Calculations on the C2H7N4NaO2 (110) surface [No. 62] (2 H (out of H4N4) termination above H, HO (out of NaCHO2), C (out of CHN2), half a plane of H, HN2 (out of CHN2), NaCO (out of NaCHO2), H2N4 (out of H4N4) and H) with r2SCAN+rVV10 yield a filled surface states above valence top of 0.20 eV and a tensile surface stress averaged over directions of 0.1 N/m.
Calculations on the Ti2Sc2O7 (010) surface [No. 12] (Sc termination above 2 O) with r²SCAN yield a filled surface states above valence top of 0.40 eV and a tensile surface stress averaged over directions of 0.1 N/m.
Calculations on the TiLaF7 (10-1) surface [No. 14] (La termination above 2 F) with r²SCAN yield a filled surface states above valence top of 0.32 eV and a tensile surface stress averaged over directions of 0.5 N/m.
With r²SCAN, we obtain for the ordered Ba0.5Ca0.5O (102) surface [No. 62] (Ba termination above O, Ba and O) a filled surface states above valence top of 0.15 eV, an empty surface states below conduction bottom of 0.64 eV and a tensile surface stress averaged over directions of 1.0 N/m.
With r2SCAN+rVV10, we obtain for the NbK3S4 (011) surface [No. 62] (S termination above S) a filled surface states above valence top of 0.28 eV and a tensile surface stress averaged over directions of 0.2 N/m.
With r2SCAN+rVV10, we obtain for the (02-21) surface plane of Cu-MOF-74 (C8H2Cu2O6) (O termination above 2 O (out of HCO2), HC (out of HCO2) and Cu) a filled surface states above valence top of 0.11 eV, an empty surface states below conduction bottom of 0.59 eV and a tensile surface stress averaged over directions of 0.3 N/m.
Calculations on the VGaO4 (001) surface [No. 12] (2 O termination above GaO) with r²SCAN yield a filled surface states above valence top of 0.12 eV and a tensile surface stress averaged over directions of 3.9 N/m.